First-principles data

We ran r2SCAN+rVV10 on ilmenite-type ZnSnO3 (R-3) and found that its enthalpy of formation is -1.8 eV per atom. We ran DFT (r2SCAN) on Ga2 Mn1 S4 (Pna21) and found that its enthalpy of formation is -0.9 eV per atom. When Hf1 Re1 Ti1 (P4/nmm) is calculated with DFT (r2SCAN), the enthalpy of formation is -0.3 eV per atom. We ran RPA@r2SCAN on C4 Si1 Ta2 Ti1 (P3m1) and found that its enthalpy of formation is 0.0 eV per atom. We ran DFT (r2SCAN) on Ca2 I4 La1 P1 (P3m1) and found that its enthalpy of formation is -1.8 eV per atom. We ran rev-vdW-DF2 on Pt2ZrS3Te3 (P3m1) and found that its enthalpy of formation is -0.7 eV per atom. When Ho1 In1 (Pm-3m) is calculated with DFT (r2SCAN), the enthalpy of formation is -0.6 eV per atom. In the lab, ZnSiP2 (I-42d) shows a formation enthalpy of -123.9 kJ/mol. When chalcopyrite ZnSiP2 is calculated with LAK, the enthalpy of formation is -0.4 eV per atom. We ran hybrid DFT (HSE06) on Cu2 Ga1 Pt1 (P4/mmm) and found that its enthalpy of formation is -0.4 eV per atom. We ran DFT (r2SCAN) on Cu1 Ni4 Zn3 (I4/mmm) and found that its enthalpy of formation is -0.2 eV per atom. We ran DFT (r2SCAN) on Mg3LaHf2 (P4/mmm) and found that its enthalpy of formation is 0.1 eV per atom. When Cu1 Sn1 Y2 (P21/m) is calculated with DFT (r2SCAN), the enthalpy of formation is -0.6 eV per atom.